We ran DFT-HSE06 on Na$_2$O$_{13}$Ti$_6$ (space group No. 12) and found that its volume of the conventional unit cell (Z = 2) is 509.0 Å³.
When Ba$_2$O$_6$ScTa (space group No. 38) is calculated with DFT-r2SCAN, the conventional cell volume (20 atoms) is 282.5 Å³.
When BaNa$_2$Te$_4$V (space group No. 114) is calculated with DFT-r2SCAN, the unit cell volume (Z = 2) is 525.8 Å³.
We ran optB88-vdW on CaCuGe$_2$Zn (space group No. 119) and found that its volume of the unit cell is 184.6 Å³ and its number of formula units Z is 2.